Calculated properties

With DFT (r2SCAN), we obtain for KTi₅O₄Te₂ [P4/mmm] a mean surface energy of the equilibrium shape of 0.52 J/m², a share of the equilibrium shape on its main form of face of 54 %, a flatness of the equilibrium shape of 2.76, an elongation of the equilibrium shape of 1, a sphericity of the equilibrium shape of 0.77 and a formation energy of a 5 nm particle of -2.109 eV per atom.
Calculations on Mg₄Ir₇Ge₆ [Im3̄m] (face: (1 0 0)) with DFT (r2SCAN) yield a mean surface energy of the equilibrium shape of 1.58 J/m², a flatness of the equilibrium shape of 1, an elongation of the equilibrium shape of 1, a sphericity of the equilibrium shape of 0.97, a formation energy of a 5 nm particle of -0.290 eV per atom and a share of the equilibrium shape on {100} of 2 %.
With DFT (r2SCAN), we obtain for ScZr₂N₃ [P3̄m1] a mean surface energy of the equilibrium shape of 1.552 J/m², a share of the equilibrium shape on its main form of face of 100 %, a flatness of the equilibrium shape of 1, an elongation of the equilibrium shape of 1, a sphericity of the equilibrium shape of 0.81 and a formation energy of a 5 nm particle of -1.872 eV per atom.
Calculations on Sr₇Ru₁₂O₃₆(O₂)₂ [P1̄] with DFT (r2SCAN) yield a mean surface energy of the equilibrium shape of 0.62 J/m², a share of the equilibrium shape on its main form of face of 61 % and a flatness of the equilibrium shape of 2.54.
Calculations on Hg₂ZnBeTe₄ [I4̄2m] (face: (0 0 1)) with r2SCAN+rVV10 yield a mean surface energy of the equilibrium shape of 0.34 J/m², a share of the equilibrium shape on its main form of face of 65 %, a flatness of the equilibrium shape of 1.09, an elongation of the equilibrium shape of 1, a sphericity of the equilibrium shape of 0.91 and a formation energy of a 5 nm particle of -0.220 eV per atom.
With r2SCAN+rVV10, we obtain for Cs₃Ga₂AlTe₆ [I4/mcm] a mean surface energy of the equilibrium shape of 0.29 J/m², a share of the equilibrium shape on its main form of face of 43 %, a flatness of the equilibrium shape of 1, an elongation of the equilibrium shape of 1.31, a sphericity of the equilibrium shape of 0.95 and a formation energy of a 5 nm particle of -0.818 eV per atom.
With DFT (r2SCAN), we obtain for CsZnF4 [P4/mmm] a mean surface energy of the equilibrium shape of 0.27 J/m², a share of the equilibrium shape on its main form of face of 33 %, a flatness of the equilibrium shape of 1.11, an elongation of the equilibrium shape of 1, a sphericity of the equilibrium shape of 0.92 and a formation energy of a 5 nm particle of -2.322 eV per atom.
With DFT (r2SCAN), we obtain for pyrochlore Y2Ti2O7 [Fd-3m] a mean surface energy of the equilibrium shape of 1.11 J/m², a flatness of the equilibrium shape of 1, an elongation of the equilibrium shape of 1, a sphericity of the equilibrium shape of 0.91 and a formation energy of a 5 nm particle of -3.539 eV per atom.
Calculations on Ti₃₅N₃₆ [P3m1] with DFT (r2SCAN) yield a mean surface energy of the equilibrium shape of 0.79 J/m², a share of the equilibrium shape on its main form of face of 81 %, a flatness of the equilibrium shape of 7.86, an elongation of the equilibrium shape of 1 and a formation energy of a 5 nm particle of -1.780 eV per atom.